Calculated properties

We ran PET-MAD-S 1.6 (machine-learned potential) on GaInO3 (Cm, no. 8) and found that its unit cell volume (Z = 4) is 242.8 Å³. We ran r2SCAN on O4SbY (P2_1/c, no. 14) and found that its unit cell volume is 300.5 Å³ and its number of formula units Z is 4. When B4N3As (Pmm2) is calculated with MACE-MPA-0 (machine-learned potential), the unit cell volume is 61.83 Å³ and the number of atoms in the cell is 8. We ran PBEsol on BaPSb2 (C2/m, no. 12) and found that its unit cell volume (Z = 4) is 493.6 Å³. We ran SevenNet-0 (machine-learned potential) on In2La5N2Y (I4/mmm, no. 139) and found that its unit cell volume is 527.0 Å³, its number of atoms in the cell is 20 and its volume per atom is 26.35 Å³. When BeSeTeZn (P3m1, no. 156) is calculated with PBEsol, the unit cell volume is 88.90 Å³ and the number of formula units Z is 1. When O7P4S (P-1, no. 2) is calculated with r2SCAN+rVV10, the unit cell volume (Z = 2) is 361.0 Å³. When Ga12NiY2 (P4/nbm, no. 125) is calculated with r2SCAN, the unit cell volume (Z = 2) is 537.9 Å³. We ran r2SCAN on C2SiTaTi2 (P-6m2, no. 187) and found that its unit cell volume is 147.3 Å³ and its number of formula units Z is 2. When Ag6Al (I4/mmm) is calculated with EAM (force field), the unit cell volume (Z = 2) is 237.6 Å³ and the volume per atom is 16.97 Å³. We ran optPBE-vdW on Sc2Se3 (R-3m, no. 166) and found that its unit cell volume (hexagonal axes) is 375.9 Å³ and its number of formula units Z is 3. When Cm2(CN2)NCl (Cmmm, no. 65) is calculated with r2SCAN, the unit cell volume (28 atoms) is 465.4 Å³.